HISS run on Ca4Ru in Pm-3m finished: conventional cell volume (5 atoms) = 174.5 Å³
PET-OMat-S+D3(BJ) (machine-learned potential) run on trigonal Al8Te2Se3S3 in P3m1, #156 finished: conventional cell volume = 393.5 Å³, number of formula units Z = 1, volume per atom = 24.59 Å³
DFT-r2SCAN run on rhombohedral SrPbF6 in R-3, #148 finished: conventional cell volume (hexagonal axes, 24 atoms) = 325.0 Å³
MACE-MPA-0 (machine-learned potential) run on tetragonal RbLi2H3 in I4/mmm, #139 finished: conventional cell volume (Z = 2) = 162.7 Å³
vdW-DF-cx run on MoOBr2I2 in C2/m finished: conventional cell volume (12 atoms) = 331.2 Å³
HSEsol+SOC run on rhombohedral La4Cd3Ga in R-3m, #166 finished: conventional cell volume (hexagonal axes) = 687.1 Å³, number of atoms in the cell = 24
DFT-PBE run on rhombohedral MgSiN2 in R3m, #160 finished: conventional cell volume (hexagonal axes) = 133.4 Å³, number of formula units Z = 3
DFT-r2SCAN run on ScAl3Ga2N6 in P3m1 finished: conventional cell volume = 136.5 Å³, number of atoms in the cell = 12